## Ga6S7 (space group P-3m1)
r²SCAN results
density ρ: 3.73 g/cm³
E_coh: 3.66 eV per atom

## WVN2 (space group Pbcm)
r²SCAN results
density ρ: 11.11 g/cm³
energy above the convex hull of competing phases: 120 meV per atom
E_coh: 6.35 eV per atom

## FeAs2O6 (space group P-31m)
r2SCAN+U results
density ρ: 5.47 g/cm³
energy above the convex hull of competing phases: -24 meV per atom

## SnCu2Cs2O4 (space group C2)
r²SCAN results
density ρ: 4.70 g/cm³
energy above the convex hull of competing phases: 131 meV per atom
E_coh: 3.86 eV per atom